DFT results

1. KNaTl2Se4 (space group I422): r2SCAN+rVV10 net magnetic moment per formula unit 0.00 μB
2. ilmenite AgSbO₃ (space group R3̄): r2SCANh total spin moment per formula unit 0.00 μB